Ge6Se5Te (C2/m), (010) plane strained biaxially by -2%
functional: MACE-MPA-0 (machine-learned potential)
strain energy Es: 3.551 meV atom⁻¹
direction-averaged in-plane stress σip (positive for tension): -1.287 GPa

GaIn4P2As3 (Imm2), +3% biaxial strain in (001), no Poisson relaxation
functional: r2SCAN meta-GGA
strain energy Es: 19.46 meV atom⁻¹
direction-averaged in-plane stress σip (positive for tension): 3.713 GPa